InAl5 (P2/m) was studied in PBEsol, where its volume of the unit cell equals 106.5 Å³ and its number of atoms in the cell equals 6.

Within r²SCAN, Mg2Cr3MoO8 (magnesium chromium molybdenum oxide) (R-3m, #166) is found to have a unit cell volume (hexagonal axes, Z = 3) of 449.4 Å³ and a volume per atom of 10.70 Å³.